| formula | symmetry | theory | result |
|---|---|---|---|
| Bi2SnO5 | Cmc21 | r²SCAN | volume of the unit cell 508.1 Å³; number of formula units Z 4 |
| Al2SiS | I-42d, No. 122 | HSE06 | cell volume (16 atoms) 346.2 Å³ |
| Co2ScYMg3 | C2/m, No. 12 | HSE06 | unit-cell volume 566.2 Å³; number of formula units Z 4; volume per atom 20.22 Å³ |
| Sn4Cu4Ca3 | C2/m, No. 12 | r²SCAN | unit cell volume (22 atoms) 499.0 Å³ |
| Sn2Rh | I4/mcm, No. 140 | LDA | conventional cell volume (12 atoms) 227.1 Å³ |
| IrNi8 | I4/mmm | SevenNet-l3i5 (machine-learned potential) | cell volume V 202.3 Å³; number of atoms in the cell 18 |
| Ti3HfO8 | P2/m, No. 10 | GFN1-xTB (tight binding) | conventional cell volume 117.2 Å³; number of formula units Z 1 |
| chromium trioxide (CrO3) | Ama2, No. 40 | r²SCAN+rVV10 | unit-cell volume 219.7 Å³; number of atoms in the cell 16 |
| KH2N | P2_1/m, No. 11 | r²SCAN | cell volume V 104.8 Å³; number of formula units Z 2 |
| NaCsS | P6_3/mmc, No. 194 | PET-OMAD-S (machine-learned potential) | volume of the unit cell (Z = 2) 186.6 Å³ |
| OsMgF6 | R-3, No. 148 | r²SCAN | unit cell volume (hexagonal axes) 305.5 Å³; number of atoms in the cell 24 |
| InAl2Ru5 | Cmmm, No. 65 | PET-OMat-S (machine-learned potential) | conventional cell volume 234.9 Å³; number of formula units Z 2 |
| Ga4Sb3S4 | P312, No. 149 | r²SCAN+D4 | volume of the conventional unit cell (22 atoms) 599.7 Å³; volume per atom 27.26 Å³ |
| GaScSe2O6F2 | Pm, No. 6 | SevenNet-0 (machine-learned potential) | conventional cell volume (Z = 1) 166.8 Å³ |
| Mo2Co3Si4 | Imm2 | PBEsol | unit cell volume (18 atoms) 241.7 Å³ |
| In8Cd4CuAg4Li3S20 | I-4, No. 82 | r²SCAN | conventional cell volume 1914 Å³; number of formula units Z 2 |